With r²SCAN+U, we obtain for O5VY2 (space group P212121) an EFG Vzz (V) of 7.61 ×10²¹ V/m², a V quadrupolar asymmetry parameter ηQ of 0.55, an absolute value of the nuclear quadrupole coupling constant of vanadium of 9.57 MHz and a highest V NQR frequency of 1.99 MHz.

With PBEsol, we obtain for RbYTlInI6 (space group R3) a c33 of 11.92 GPa, a c44 of 4.39 GPa, a highest Γ-point phonon frequency of the simulation cell of 154.1 cm-1, a mixing energy relative to RbYIn2I6 and RbYTl2I6 in the R3 structure of -0.681 meV atom⁻¹, a Poisson's ratio (Hill) of 0.408 and a longitudinal wave velocity of the polycrystalline aggregate of 1.818 km s⁻¹.

With SCAN0, we obtain for SnGe3O4 (space group R3) (remark: doubtful: it includes the strain energy of another functional's geometry) a mixing energy relative to SnO and GeO in the P213 structure of -8.870 meV atom⁻¹.

Calculations on AlGaRh2Ti2 (space group P-6m2) with MACE-MPA-0 (machine-learned potential) yield a K0 of 162 GPa.

With r²SCAN+rVV10, we obtain for CsAlSi (space group P4/nmm) an optical reflectivity R at 450 nm of 48 %, an optical reflectivity R at 550 nm of 39 %, an optical reflectivity R at 633 nm of 36 % and an optical reflectivity R at 650 nm of 35 %.

Calculations on an O-on-I antisite defect in IOTm (space group P4/nmm) with HSE06 (remark: 4f levels left out) yield a charge-state transition level (+1/−1) referenced to the VBM of 1.25 eV and a charge-state transition level (+1/−1) under the CBM of 3.02 eV.

With r²SCAN, we obtain for La3O6Pd (space group R-3) an average partial charge on lanthanum by Bader partitioning of 2.11 e, an average partial charge on palladium by Bader partitioning of 1.13 e and an average partial charge on oxygen by Bader partitioning of -1.24 e.

Calculations on glassy In29.6W6.5O63.9 with r²SCAN+rVV10 (remark: a learned potential made the glass) yield an average Born effective charge of In of 3.41 e, an average Born effective charge of O of -2.19 e and an average Born effective charge of W of 5.99 e.

Calculations on Tm5S7 (space group C2/m) with r²SCAN yield an optical reflectivity R at 450 nm of 19 %, an optical reflectivity R at 550 nm of 14 %, an optical reflectivity R at 633 nm of 14 % and an optical reflectivity R at 650 nm of 14 %.

Calculations on Ti2W5 (space group Fmmm) (-2.25% (001) biaxial strain) with EAM (force field) yield a V/N of 15.9 A^3/atom.

With r²SCAN+rVV10 with HSE06 band edges, we obtain for interstitial Pb in massicot (OPb) (remark: further charges may be stable) a charge-state transition level (+4/+3) referenced to the VBM of 0.48 eV, a charge-state transition level (+4/+3) under the CBM of 2.48 eV, a charge-state transition level (+3/+2) referenced to the VBM of 0.60 eV, a charge-state transition level (+3/+2) under the CBM of 2.36 eV, a charge-state transition level (+2/+1) referenced to the VBM of 2.06 eV and a charge-state transition level (+2/+1) under the CBM of 0.89 eV.

Calculations on a Bi substitutional next to a Te substitutional in Si with HSE06 yield an Eb (isolated defects minus complex) for Bi_{Si} (q = +1) + Te_{Si} (q = +2) ⇌ (Bi_{Si}–Te_{Si}) (q = +3) of -0.83 eV, an Eb (isolated defects minus complex) for Bi_{Si} (q = +1) + Te_{Si} (q = 0) ⇌ (Bi_{Si}–Te_{Si}) (q = +1) of 0.69 eV and an Eb (isolated defects minus complex) for Bi_{Si} (q = 0) + Te_{Si} (q = 0) ⇌ (Bi_{Si}–Te_{Si}) (q = 0) of 0.74 eV.

With r²SCAN, we obtain for As2C3Sc8 (space group C2/m) an EFG Vzz (As) of -6.59 ×10²¹ V/m², an As quadrupolar asymmetry parameter ηQ of 0.15, an absolute value of the nuclear quadrupole coupling constant of arsenic of 49.6 MHz and a highest As NQR frequency of 24.9 MHz.

With r²SCAN, we obtain for a dilute Al impurity in CuOZr3 (space group Cmcm) (remark: it replaces Cu; with a chemical potential of -0.34 eV for the replaced atom) an enthalpy of solution from the pure element of -0.81 eV.

Calculations on glassy Nb13.7Hf13.4Ta3.4O69.5 with r²SCAN+rVV10 (remark: a learned potential made the glass) yield an average Born effective charge of Hf of 5.32 e, an average Born effective charge of Nb of 5.83 e, an average Born effective charge of O of -2.47 e and an average Born effective charge of Ta of 5.93 e.

With r²SCAN+rVV10, we obtain for CaLa2Se4 (space group P2/m) a ΔEf of -2.23 eV per atom.